In3Al2Sb3As2 in R3m, at 1.5 GPa by AM05 => computed E_g 0.00 eV